Simulation summary

r2SCAN+rVV10 gives Bi2Si6O15 (space group P63/m) a hole self-trapping energy of 0.60 eV and a STH level depth of 2.13 eV.

DFT (r2SCAN) gives MgTiF6 (space group R-3) a hole self-trapping energy of 1.78 eV, a STH level depth of 4.21 eV and a hole hopping activation energy Ea of 0.34 eV.

DFT (r2SCAN) gives BaPbTi2O6 (space group R3m) a hole self-trapping energy of 0.15 eV and a STH level depth of 0.83 eV.

DFT (r2SCAN) predicts that CO2-V has a hole self-trapping energy of 0.72 eV and a STH level depth of 2.41 eV.

DFT (r2SCAN) gives PbSiF6 (space group R-3) a hole self-trapping energy of 1.46 eV and a STH level depth of 4.01 eV.

DFT (r2SCAN) gives Li2CaO2 (space group P-3m1) a hole self-trapping energy of 0.40 eV and a STH level depth of 1.37 eV.

DFT (r2SCAN) predicts that Rb2GeTeO6 (space group R3) has a hole self-trapping energy of 1.16 eV and a STH level depth of 2.91 eV.

DFT (r2SCAN) predicts that α-Ca2P2O7 has a hole self-trapping energy of 1.12 eV and a STH level depth of 2.66 eV.

DFT (r2SCAN) predicts that ZrSiO4 (space group I41/amd) has a hole self-trapping energy of 0.33 eV and a STH level depth of 1.28 eV.

DFT (r2SCAN) gives RbSb(BO3)2 (space group R-3) a hole self-trapping energy of 0.91 eV and a STH level depth of 2.29 eV.

DFT (r2SCAN) gives RbGaMo2O8 (space group P-3m1) a hole self-trapping energy of 0.54 eV and a STH level depth of 1.49 eV.

DFT (r2SCAN) gives rhombohedral perovskite LaAlO3 a hole self-trapping energy of 0.36 eV and a STH level depth of 1.16 eV.

DFT (r2SCAN) gives ordered Sr0.75Ca1.25HfO4 (space group C2) a hole self-trapping energy of 0.62 eV and a STH level depth of 1.87 eV.